- stishovite (SiO2) [P42/mnm], at 6 GPa: PBE static ε_r 11 [experiment: SiO2 (amorphous) at ambient pressure: static permittivity 3.9 (298 K)]
- BeZn2SSe2 [P3m1, No. 156]: PBEsol static ε_r 10